DFT results

orthorhombic Li2HgSCl2 in Cmc21, #36; DFT (PBEsol); piezoelectric coefficient e33 along the direction of its maximum 0.82 C/m2; max. clamped-film piezoelectric constant e31,f 0.31 C/m2; highest thin-film figure of merit for energy harvesting (e31,f²/ε) 1.5 GPa
monoclinic AgMnO2 in C2/m, #12; r2SCAN+U; maximum magnetic moment on an individual atom 3.35 μ_B; saturation magnetic polarisation Js 0.00 T; energy gain of the FM state over the most stable alternative spin configuration -31 meV per magnetic atom
hexagonal VC in P63/mmc, #194; DFT (r2SCAN); calculated E_gap 0.0 eV; vs experimental value: VC (NaCl type, Fm-3m): band gap 0 eV (a metal, no gap)
orthorhombic Li2FeO3 in Fddd, #70; r2SCAN+U; volume per atom 9 Å³ per atom
cubic Li2PdZn in Fm-3m, #225; DFT (r2SCAN); density 5.79 g/cc; signed distance to the hull of all other phases (positive above) 100 meV atom⁻¹; E_coh per atom 2.50 eV atom⁻¹; electronic DOS g(EF) 0.30 per eV per atom
BiAsSeTe2 in R3m, sheet, 2 layers; PBE+D3(BJ); cleavage energy 0.5 J m⁻²
hexagonal TiTcC2 in P63/mmc, #194; DFT (r2SCAN) (remark: the magnetic order is undecided); magnetization M 0.1 μB per atom
orthorhombic CaPdSi3 in Cmm2, #35; DFT (r2SCAN); r2SCAN logarithmically averaged phonon energy ħω_log 17.8 meV; r2SCAN London penetration depth λL in the clean limit 59 nm; ξ_clean (r²SCAN) 374 nm; superconducting gap variation over the Fermi surface (r2SCAN) 92 %; r2SCAN-calculated λ × mean-squared phonon energy 276 meV²